First-principles data

D022 Al3Ta was studied in HSE, where its formation energy from the elements equals -0.4 eV atom⁻¹. Experiment gives it a formation enthalpy of -95.3 kJ/mol (298 K, Knudsen effusion mass spectrometry).
Within r²SCAN, HfBiSrKO6 (F-43m) is found to have a formation energy from the elements of -2.4 eV atom⁻¹.
B5P2AsBi2 (C2) was studied in GGA-PBEsol, where its formation energy from the elements equals 0.2 eV atom⁻¹.
Within AM05, CoAlB (P4/nmm) (remark: doubtful: it includes the strain energy of another functional's geometry) is found to have a formation energy from the elements of -0.3 eV atom⁻¹.
A two-dimensional crystal of In2Sb2Se3Te3 (C2/m) (layer number N = 1) was studied in r2SCAN+D3(BJ), where its formation energy from the elements equals -0.3 eV atom⁻¹.
Within r²SCAN, ZnMg14Sc (P4/mmm) is found to have a formation energy from the elements of 0.0 eV atom⁻¹.
Within r2SCAN+U, Cs3PuBr6 (P21/c) is found to have a formation energy from the elements of -2.1 eV atom⁻¹.
Within r²SCAN, V5As2Se2 (C2/m) is found to have a formation energy from the elements of -0.7 eV atom⁻¹.
InBi3Ta4O16 (P1) was studied in GGA-PBEsol, where its formation energy from the elements equals -2.3 eV atom⁻¹.
Within r²SCAN, CuAu4Al3 (I4/mmm) is found to have a formation energy from the elements of -0.3 eV atom⁻¹.
Within r²SCAN, InBe2NaF8 (C2/m) is found to have a formation energy from the elements of -3.2 eV atom⁻¹.
Within r²SCAN, SnZn2Ca6 (Immm) is found to have a formation energy from the elements of -0.3 eV atom⁻¹.
MnY4Ge8 (Pmm2) was studied in r²SCAN, where its formation energy from the elements equals -0.6 eV atom⁻¹.
HgCd2MgTe4 (P3m1) (P3m1 ordered phase, 10% dissimilar pairs) was studied in HSE, where its formation energy from the elements equals -0.6 eV atom⁻¹.
Within r2SCAN+rVV10, SrTlLiCl4 (P2_1/m) is found to have a formation energy from the elements of -2.2 eV atom⁻¹.
WVCr4S12 (Amm2) was studied in r²SCAN, where its formation energy from the elements equals -0.8 eV atom⁻¹.
pyrite-type ZnS2 was studied in r2SCANh, where its formation energy from the elements equals -0.5 eV atom⁻¹.
hexagonal LiIO3 was studied in LDA, where its formation energy from the elements equals -1.2 eV atom⁻¹. Measurements on it find a formation enthalpy of -120.31 kcal/mol (298 K).
Hf2Sb3Te (Cm) was studied in r²SCAN, where its formation energy from the elements equals -0.6 eV atom⁻¹.
Within r2SCAN+rVV10, a random substitutional alloy of Sr3Si0.75Ge0.25O (Pnma) is found to have a formation energy from the elements of -1.6 eV atom⁻¹.
Within r²SCAN, SbAs3 (Pmmn) is found to have a formation energy from the elements of 0.0 eV atom⁻¹.
Ni9MoSi2 (P4/mmm) was studied in r²SCAN, where its formation energy from the elements equals -0.3 eV atom⁻¹.
Hf2N2S (Immm) was studied in r²SCAN, where its formation energy from the elements equals -2.0 eV atom⁻¹.
LiScP2S6 (P-31c) was studied in r2SCAN+rVV10, where its formation energy from the elements equals -1.0 eV atom⁻¹.